Formula, Space group, Theory, Result, expt.
monoclinic Y₄Ir₄Ga, C2/m, r²SCAN, energy above the ground-state hull 10 meV per atom; E_coh per atom 6.21 eV/atom; DOS at EF 0.52 per eV per atom; bare linear specific-heat coefficient γb 10.98 mJ/(mol K²); calculated density 10.52 g cm⁻³; E_form (SOC) -0.884 eV/atom, -
tetragonal VCuSn₂, P4/nmm, r²SCAN, energy above the ground-state hull 178 meV per atom; E_coh per atom 3.66 eV/atom; DOS at EF 0.46 per eV per atom; bare linear specific-heat coefficient γb 4.40 mJ/(mol K²); calculated density 7.84 g cm⁻³; E_form (SOC) 0.115 eV/atom, -
orthorhombic Ag₃OF₂, Pnma, r²SCAN, energy above the ground-state hull 48 meV per atom; E_coh per atom 2.98 eV/atom; DOS at EF 0.34 per eV per atom; bare linear specific-heat coefficient γb 4.86 mJ/(mol K²); calculated density 7.63 g cm⁻³, -
La5As4Se, C2/m, r²SCAN+rVV10, energy above the ground-state hull 1 meV per atom; E_coh per atom 5.58 eV/atom; DOS at EF 0.24 per eV per atom; bare linear specific-heat coefficient γb 5.6 mJ/(mol K²); calculated density 6.11 g cm⁻³, -
monoclinic K₂Cu₂HfTe₄, C2/m, r²SCAN+rVV10, energy above the ground-state hull 0.0 meV per atom; E_coh per atom 3.81 eV/atom; DOS at EF 0.10 per eV per atom; bare linear specific-heat coefficient γb 2.16 mJ/(mol K²); calculated density 5.95 g cm⁻³; E_form (SOC) -0.828 eV/atom, -
monoclinic Co₃In₂O₈, C2/m, r²SCAN+U, energy above the ground-state hull 55 meV per atom; DOS at EF 0.21 per eV per atom; bare linear specific-heat coefficient γb 6.4 mJ/(mol K²); calculated density 6.55 g cm⁻³, -
monoclinic La₁₂Co₂Ir₅, C2/m, r²SCAN, energy above the ground-state hull 70 meV per atom; E_coh per atom 5.35 eV/atom; DOS at EF 0.80 per eV per atom; bare linear specific-heat coefficient γb 35.7 mJ/(mol K²); calculated density 8.28 g cm⁻³; E_form (SOC) -0.472 eV/atom, -
hexagonal CaAu₂Zn₃, P6/mmm, r²SCAN, energy above the ground-state hull 30 meV per atom; E_coh per atom 2.68 eV/atom; DOS at EF 0.37 per eV per atom; bare linear specific-heat coefficient γb 5.16 mJ/(mol K²); calculated density 9.28 g cm⁻³; E_form (SOC) -0.467 eV/atom, -
orthorhombic CaNiGe₂, Immm, r²SCAN, energy above the ground-state hull 41 meV per atom; E_coh per atom 4.15 eV/atom; DOS at EF 0.34 per eV per atom; bare linear specific-heat coefficient γb 3.16 mJ/(mol K²); calculated density 5.66 g cm⁻³, -
orthorhombic Sr₂IrAgAl₄, Amm2, r²SCAN, energy above the ground-state hull 58 meV per atom; E_coh per atom 3.99 eV/atom; DOS at EF 0.46 per eV per atom; bare linear specific-heat coefficient γb 8.64 mJ/(mol K²); calculated density 5.28 g cm⁻³; E_form (SOC) -0.493 eV/atom, -
monoclinic CrFe₂Pd₈, C2/m, r²SCAN, energy above the ground-state hull 6 meV per atom; E_coh per atom 4.30 eV/atom; DOS at EF 0.54 per eV per atom; bare linear specific-heat coefficient γb 14.0 mJ/(mol K²); calculated density 10.55 g cm⁻³, -
hexagonal Au₃Bi, P6₃/mmc, r²SCAN, energy above the ground-state hull 80 meV per atom; E_coh per atom 3.06 eV/atom; DOS at EF 0.29 per eV per atom; bare linear specific-heat coefficient γb 2.76 mJ/(mol K²); calculated density 15.89 g cm⁻³; E_form (SOC) 0.139 eV/atom, -
tetragonal WMnIr₂, P4/mmm, r²SCAN, energy above the ground-state hull 122 meV per atom; E_coh per atom 6.63 eV/atom; DOS at EF 0.57 per eV per atom; bare linear specific-heat coefficient γb 5.32 mJ/(mol K²); calculated density 18.39 g cm⁻³; E_form (SOC) -0.264 eV/atom, -
monoclinic Y₅Si₄, P2₁/c, r²SCAN, energy above the ground-state hull 11 meV per atom; E_coh per atom 5.20 eV/atom; DOS at EF 0.44 per eV per atom; bare linear specific-heat coefficient γb 9.36 mJ/(mol K²); calculated density 4.37 g cm⁻³, Y5Si4 (phase not stated): density = 4.51 g/cm³ (X-ray)
monoclinic Cu₈Zn₂Al, C2/m, r²SCAN, energy above the ground-state hull 7 meV per atom; E_coh per atom 3.54 eV/atom; DOS at EF 0.27 per eV per atom; bare linear specific-heat coefficient γb 6.9 mJ/(mol K²); calculated density 8.36 g cm⁻³, -
tetragonal Sr₂Pd₄GaSn₃, P4̄m2, r²SCAN, energy above the ground-state hull 26 meV per atom; E_coh per atom 4.00 eV/atom; DOS at EF 0.51 per eV per atom; bare linear specific-heat coefficient γb 12.0 mJ/(mol K²); calculated density 7.57 g cm⁻³; E_form (SOC) -0.731 eV/atom, -
Remeika phase La₃Co₄Sn₁₃, -, r²SCAN, energy above the ground-state hull 25 meV per atom; E_coh per atom 3.97 eV/atom; DOS at EF 0.35 per eV per atom; bare linear specific-heat coefficient γb 16.6 mJ/(mol K²); calculated density 8.14 g cm⁻³; E_form (SOC) -0.312 eV/atom, -
rhombohedral Sc₃Ni₈Pt, R3m, r²SCAN, energy above the ground-state hull 3 meV per atom; E_coh per atom 5.07 eV/atom; DOS at EF 0.69 per eV per atom; bare linear specific-heat coefficient γb 19.6 mJ/(mol K²); calculated density 8.50 g cm⁻³; E_form (SOC) -0.488 eV/atom, -
LuPbH, P-6m2, r²SCAN, energy above the ground-state hull 0.0 meV per atom; E_coh per atom 3.75 eV/atom; DOS at EF 0.20 per eV per atom; bare linear specific-heat coefficient γb 1.44 mJ/(mol K²); calculated density 11.34 g cm⁻³; E_form (SOC) -0.607 eV/atom, -
rhombohedral Co₃Ga₃Ge, R3̄m, r²SCAN, energy above the ground-state hull 73 meV per atom; E_coh per atom 3.89 eV/atom; DOS at EF 0.40 per eV per atom; bare linear specific-heat coefficient γb 6.65 mJ/(mol K²); calculated density 8.40 g cm⁻³, -
cubic LiLu₂Ir, Fm3̄m, r²SCAN, energy above the ground-state hull 0.0 meV per atom; E_coh per atom 5.03 eV/atom; DOS at EF 0.44 per eV per atom; bare linear specific-heat coefficient γb 4.12 mJ/(mol K²); calculated density 11.79 g cm⁻³; E_form (SOC) -0.691 eV/atom, -
Mg2VPd8, C2/m, r²SCAN, energy above the ground-state hull 48 meV per atom; E_coh per atom 4.12 eV/atom; DOS at EF 0.55 per eV per atom; bare linear specific-heat coefficient γb 14.3 mJ/(mol K²); calculated density 9.52 g cm⁻³, -
hexagonal RhIrCu, P6₃mc, r²SCAN, energy above the ground-state hull 81 meV per atom; E_coh per atom 5.42 eV/atom; DOS at EF 0.83 per eV per atom; bare linear specific-heat coefficient γb 5.85 mJ/(mol K²); calculated density 14.88 g cm⁻³; E_form (SOC) 0.054 eV/atom, -
tetragonal RhPd₁₂Cu₃, P4/mmm, r²SCAN, energy above the ground-state hull 21 meV per atom; E_coh per atom 4.17 eV/atom; DOS at EF 1.04 per eV per atom; bare linear specific-heat coefficient γb 39.2 mJ/(mol K²); calculated density 11.4 g cm⁻³, -